Calculated properties

Calculations on LiVO$_2$(OH)$_2$ (space group P2$_1$) with r²SCAN+rVV10 yield a volume of the unit cell of 149.9 Å³ and a number of formula units Z of 2.

With PBE, we obtain for In2GaAl2Sb5 (space group R3m) a volume of the unit cell (hexagonal axes) of 979.1 Å³ and a number of atoms in the cell of 30.

With r²SCAN+rVV10, we obtain for K$_3$CeY$_3$Te$_8$ (space group R$\bar{3}$m) a volume of the unit cell (hexagonal axes) of 1670 Å³, a number of atoms in the cell of 45 and a volume per atom of 37.11 Å³.

Calculations on cubic antiperovskite Sr$_3$SiO with optPBE-vdW yield a volume of the unit cell (5 atoms) of 129.7 Å³ and a volume per atom of 25.95 Å³.

With r²SCAN+rVV10, we obtain for AlNb4Te4Se4 (space group F-43m) a volume of the unit cell (Z = 4) of 1322 Å³.

Calculations on copper with r2SCAN yield a volume of the unit cell of 45.92 Å³, a number of atoms in the cell of 4 and a volume per atom of 11.48 Å³.

Calculations on paraguanajuatite (bismuth selenide) with PBE+D3(BJ) yield a volume of the unit cell (hexagonal axes, 15 atoms) of 422.9 Å³ and a volume per atom of 28.19 Å³.

With r2SCAN, we obtain for Ti$_2$InGa (space group P4/mmm) a volume of the unit cell of 68.84 Å³ and a number of formula units Z of 1.

Calculations on delafossite silver indium oxide with LDA yield a volume of the unit cell (hexagonal axes, 12 atoms) of 171.0 Å³.

With PET-OMat-S (machine-learned potential), we obtain for Al2MnAg (space group P4/mmm) a volume of the unit cell of 59.28 Å³, a number of formula units Z of 1 and a volume per atom of 14.82 Å³.

With PBEsol, we obtain for ordered Ba$_{0.5}$Sr$_{0.5}$In$_2$O$_4$ (space group P$\bar{3}$1m) a volume of the unit cell of 244.6 Å³ and a number of atoms in the cell of 14.

With r²SCAN+U, we obtain for Rb$_4$TlNi$_3$F$_{12}$ (space group Im$\bar{3}$m) a volume of the unit cell of 604.8 Å³, a number of atoms in the cell of 40 and a volume per atom of 15.12 Å³.

With r2SCAN, we obtain for RaPtH$_3$ (space group C2/c) a volume of the unit cell (Z = 4) of 336.4 Å³ and a volume per atom of 16.82 Å³.

Calculations on SrGeN$_2$ (space group I$\bar{4}$2d) with PBE yield a volume of the unit cell (Z = 4) of 235.8 Å³.

Calculations on La$_2$Ir$_9$B$_6$ (space group P6/mmm) with r2SCAN yield a volume of the unit cell of 240.9 Å³, a number of formula units Z of 1 and a volume per atom of 14.17 Å³.

Calculations on Ta$_5$Au$_3$ (space group P4/mmm) with LDA yield a volume of the unit cell of 134.3 Å³ and a number of atoms in the cell of 8.

Calculations on ordered AlP$_{0.75}$Sb$_{0.25}$ (space group R3m) with r2SCAN yield a volume of the unit cell (hexagonal axes) of 541.4 Å³ and a number of atoms in the cell of 24.

Calculations on Th$_2$NiC$_2$ (space group I4/mmm) with r2SCAN yield a volume of the unit cell (10 atoms) of 174.7 Å³ and a volume per atom of 17.47 Å³.

Calculations on MoSn2Se6 (space group C2/m) with LDA yield a volume of the unit cell (Z = 2) of 409.3 Å³.

Calculations on Rb$_3$Bi$_5$Cu$_2$S$_{10}$ (space group Pnnm) with r²SCAN+rVV10 yield a volume of the unit cell of 1044 Å³ and a number of atoms in the cell of 40.

With r2SCAN, we obtain for Be2TiO4 (space group Cmmm) a volume of the unit cell (Z = 2) of 116.5 Å³.

With PET-OMat-S (machine-learned potential), we obtain for Ba$_4$ZnAg$_2$Al (space group Pmm2) a volume of the unit cell of 297.6 Å³ and a number of formula units Z of 1.

Calculations on Zr15WO32 (space group P1) with r2SCAN yield a volume of the unit cell (Z = 1) of 563.5 Å³.

With r2SCAN, we obtain for InAu$_2$Sb (space group Pm) a volume of the unit cell of 88.53 Å³ and a number of formula units Z of 1.

Calculations on TiSn (space group P6/mmm) with PBEsol yield a volume of the unit cell of 131.1 Å³ and a number of atoms in the cell of 6.

With LDA, we obtain for YScAlInN4 (space group Cm) a volume of the unit cell (16 atoms) of 184.9 Å³ and a volume per atom of 11.56 Å³.

Calculations on Hf$_2$TiCrN$_4$ (space group P2/m) with PBE yield a volume of the unit cell (Z = 1) of 83.60 Å³.

With HSE06, we obtain for barium metatantalate (space group P$\bar{3}$1m) a volume of the unit cell (9 atoms) of 140.9 Å³.

With MACE-MPA-0 (machine-learned potential), we obtain for BaBiPO$_6$ (space group P312) a volume of the unit cell (Z = 1) of 138.3 Å³.

Calculations on HfGe$_2$NbO$_8$ (space group C222) with PET-OMat-S (machine-learned potential) yield a volume of the unit cell of 305.6 Å³ and a number of formula units Z of 2.

Calculations on Hf$_2$C (space group R$\bar{3}$m) with PET-OMAD-S (machine-learned potential) yield a volume of the unit cell (hexagonal axes, Z = 3) of 145.7 Å³.

Calculations on Pd$_5$Ga$_3$ (space group Cmmm) with r2SCAN yield a volume of the unit cell (Z = 2) of 233.1 Å³.